Computed values

crystal  symmetry  method  result
Zn$_4$Cu$_4$Sc  I4/mmm  DFT-r2SCAN  formation energy -0.11 eV/atom
Sn$_2$PbGeBr$_8$  P2/m  DFT-HSE06  calculated least direct gap 2.46 eV; calculated band gap with spin-orbit coupling 1.87 eV; calculated least direct gap with spin-orbit coupling 2.18 eV